Computed values

Task: estimate the r2SCAN result for HgNd2O4 in C2/m (at T = 300 K).
Answer: κL 5.9 W/(m K), lattice thermal conductivity κl in the absence of isotopic disorder 5.9 W/(m K), phonon thermal conductivity for a grain size of 100 nm 3.3 W/(m K), lattice thermal diffusivity 2.8 mm²/s, isochoric volumetric heat capacity 2.08 MJ/(m³ K) and heat-capacity-weighted anharmonic linewidth (% of frequency) 2.2

Task: estimate the r2SCAN result for MgAs2O6 in P63/mcm (at 300 K).
Answer: a-axis phonon thermal conductivity κph 18 W/(m K), phonon thermal conductivity along b 18 W/(m K) and c-axis lattice thermal conductivity 9.2 W/(m K)